First-principles data

According to r2SCAN, AcO6PtPu (P-31c) has an E_coh of 5.72 eV/atom, a mass per unit volume of 9.09 g/cm3 and an E_form (SOC) of -2.494 eV/atom.
At the AFQMC level, potassium hydride (KH) (P63/mmc) shows an E_coh of 1.841 eV/atom. Experiment gives KH (Fm-3m) a cohesive energy of 1.89 eV per atom.
According to r2SCAN, Ba2Ag (Pnma) has an E_coh of 2.47 eV/atom and a mass per unit volume of 4.66 g/cm3.
At the r²SCAN+rVV10 level, Cs3ScU2Te6 (C2/m) shows an E_coh of 4.12 eV/atom, a mass per unit volume of 5.92 g/cm3 and an E_form (SOC) of -1.296 eV/atom.